r²SCAN+rVV10 gives Bi3ScSe6 (R-3) a net magnetic moment of 0.00 μB per formula unit.
rev-vdW-DF2 gives SiIBr3 (R3m, #160) a net magnetic moment of 0.00 μB per formula unit.